First-principles data

According to r²SCAN+rVV10, thoreaulite (SnTa2O6) has a density ρ of 8.31 g/cm^3, a ΔE vs. competing phases of -31 meV atom⁻¹ and an energy of cohesion of 6.93 eV atom⁻¹. At the DFT (r2SCAN) level, monoclinic KNb3S6 (space group No. 11) shows a density ρ of 3.51 g/cm^3, an energy of cohesion of 5.16 eV atom⁻¹ and an electronic density of states at the Fermi level N(EF) of 0.218 per eV per atom. At the r²SCAN+U level, monoclinic ZnCr2O7 (space group No. 5) shows a density ρ of 3.43 g/cm^3. At the r²SCAN+rVV10 level, hexagonal Lu2IrSi3 (space group No. 191) shows a density ρ of 9.62 g/cm^3, a ΔE vs. competing phases of 17 meV atom⁻¹, an energy of cohesion of 6.14 eV atom⁻¹ and an electronic density of states at the Fermi level N(EF) of 0.31 per eV per atom. According to DFT (r2SCAN), rhombohedral ZnVS2 (space group No. 166) has a density ρ of 4.62 g/cm^3 and an energy of cohesion of 3.95 eV atom⁻¹. According to r²SCAN+U+rVV10, tetragonal Cs2MnBr5 (space group No. 123) has a density ρ of 4.03 g/cm^3 and a ΔE vs. competing phases of 36 meV atom⁻¹. According to r²SCAN+rVV10, rhombohedral VTcBr6 (space group No. 146) has a density ρ of 4.88 g/cm^3 and an energy of cohesion of 3.44 eV atom⁻¹. At the DFT (r2SCAN) level, rhombohedral Sc2Ni2Be15 (space group No. 166) shows a density ρ of 3.10 g/cm^3, a ΔE vs. competing phases of 14 meV atom⁻¹, an energy of cohesion of 4.16 eV atom⁻¹ and an electronic density of states at the Fermi level N(EF) of 0.45 per eV per atom. At the DFT (r2SCAN) level, HgBF4 (space group Pmm2) shows a density ρ of 5.24 g/cm^3 and an energy of cohesion of 4.20 eV atom⁻¹. At the r²SCAN+U level, tetragonal LiNiO2 (space group No. 141) shows a density ρ of 4.86 g/cm^3 and a ΔE vs. competing phases of 8 meV atom⁻¹. Experiment gives LiNiO2 (layered, R-3m) a density of 4.8 g/cm³ (theoretical (crystallographic) density). At the DFT (r2SCAN) level, hexagonal Ti2CuN (space group No. 194) shows a density ρ of 5.81 g/cm^3, a ΔE vs. competing phases of 111 meV atom⁻¹, an energy of cohesion of 5.50 eV atom⁻¹ and an electronic density of states at the Fermi level N(EF) of 0.42 per eV per atom. At the DFT (r2SCAN) level, orthorhombic CuTa2Se4 (space group No. 26) shows a density ρ of 8.48 g/cm^3, a ΔE vs. competing phases of 17 meV atom⁻¹, an energy of cohesion of 5.06 eV atom⁻¹ and an electronic density of states at the Fermi level N(EF) of 0.31 per eV per atom. At the r²SCAN+U level, cubic Ac2FeAlO6 (space group No. 225) shows a density ρ of 8.71 g/cm^3 and a ΔE vs. competing phases of 12 meV atom⁻¹. At the DFT (r2SCAN) level, Cu2IrO3 (space group C2/m) shows a density ρ of 8.64 g/cm^3, a ΔE vs. competing phases of 113 meV atom⁻¹, an energy of cohesion of 4.54 eV atom⁻¹ and an electronic density of states at the Fermi level N(EF) of 0.31 per eV per atom. According to DFT (r2SCAN), rhombohedral Ba3Sm4O9 (space group No. 146) has a density ρ of 6.58 g/cm^3 and a ΔE vs. competing phases of 41 meV atom⁻¹. At the optB86b-vdW level, rhombohedral YOCl (space group No. 166) shows a density ρ of 4.07 g/cm^3 and a ΔE vs. competing phases of -108 meV atom⁻¹. At the DFT (r2SCAN) level, orthorhombic Na2AgSb (space group No. 63) shows a density ρ of 4.36 g/cm^3 and a ΔE vs. competing phases of -37 meV atom⁻¹. According to DFT (r2SCAN), monoclinic LiPS3 (space group No. 12) has a density ρ of 2.10 g/cm^3, a ΔE vs. competing phases of 16 meV atom⁻¹ and an energy of cohesion of 3.44 eV atom⁻¹. According to DFT (r2SCAN), orthorhombic V3RuP4 (space group No. 64) has a density ρ of 5.87 g/cm^3, a ΔE vs. competing phases of 56 meV atom⁻¹, an energy of cohesion of 5.03 eV atom⁻¹ and an electronic density of states at the Fermi level N(EF) of 0.48 per eV per atom. At the r²SCAN+rVV10 level, HgIn2Se2 (space group P63/mmc) shows a density ρ of 6.38 g/cm^3 and an energy of cohesion of 2.76 eV atom⁻¹. According to DFT (r2SCAN), cubic SrLuTcH6 (space group No. 216) has a density ρ of 6.42 g/cm^3, a ΔE vs. competing phases of -29 meV atom⁻¹ and an energy of cohesion of 3.53 eV atom⁻¹. At the DFT (r2SCAN) level, cubic InTe (space group No. 225) shows a density ρ of 6.66 g/cm^3, a ΔE vs. competing phases of 90 meV atom⁻¹, an energy of cohesion of 2.72 eV atom⁻¹ and an electronic density of states at the Fermi level N(EF) of 0.46 per eV per atom. Experiment gives InTe (tetragonal, I4/mcm) a density of 6.29 g/cm³. According to r²SCAN+rVV10, monoclinic CsPdTe2 (space group No. 12) has a density ρ of 5.65 g/cm^3, a ΔE vs. competing phases of 36 meV atom⁻¹ and an energy of cohesion of 3.29 eV atom⁻¹. At the DFT (r2SCAN) level, MnS (space group P4/nmm) shows a density ρ of 3.44 g/cm^3 and an energy of cohesion of 4.12 eV atom⁻¹. Experiment gives MnS (Fm-3m) a density of 4 g/cm³ (green form) and a cohesive energy of 773.7 kJ/mol (298.15 K, atomisation enthalpy at 298 K). According to DFT (r2SCAN), cubic EuTiN2 (space group No. 227) has a density ρ of 7.70 g/cm^3, a ΔE vs. competing phases of 148 meV atom⁻¹, an energy of cohesion of 5.62 eV atom⁻¹ and an electronic density of states at the Fermi level N(EF) of 0.50 per eV per atom. According to DFT (PBE), C11b TaNi2 has a density ρ of 12.45 g/cm^3, a ΔE vs. competing phases of -3 meV atom⁻¹, an energy of cohesion of 6.23 eV atom⁻¹ and an electronic density of states at the Fermi level N(EF) of 0.44 per eV per atom. At the DFT (r2SCAN) level, tetragonal Sr2NiN2 (space group No. 139) shows a density ρ of 4.79 g/cm^3, a ΔE vs. competing phases of -75 meV atom⁻¹ and an energy of cohesion of 4.29 eV atom⁻¹. At the DFT (r2SCAN) level, hexagonal Sc3Ni3BeSi2 (space group No. 189) shows a density ρ of 4.86 g/cm^3, a ΔE vs. competing phases of 75 meV atom⁻¹, an energy of cohesion of 5.02 eV atom⁻¹ and an electronic density of states at the Fermi level N(EF) of 0.54 per eV per atom. At the r²SCAN+rVV10 level, hexagonal BaLaAu (space group No. 186) shows a density ρ of 6.45 g/cm^3, a ΔE vs. competing phases of 185 meV atom⁻¹, an energy of cohesion of 3.82 eV atom⁻¹ and an electronic density of states at the Fermi level N(EF) of 0.89 per eV per atom. At the r²SCAN+U level, NaNiMn2O6 (space group C2/m) shows a density ρ of 4.00 g/cm^3. At the r²SCAN+U level, MoO3-II (space group No. 11) shows a density ρ of 4.61 g/cm^3 and a ΔE vs. competing phases of 29 meV atom⁻¹. Experimentally, MoO3 (Pnma) has a density of 4.696 g/cm³ (299 K). At the DFT (r2SCAN) level, triclinic LiClO4·H2O (space group No. 1) shows a density ρ of 2.30 g/cm^3, a ΔE vs. competing phases of 70 meV atom⁻¹ and an energy of cohesion of 3.18 eV atom⁻¹.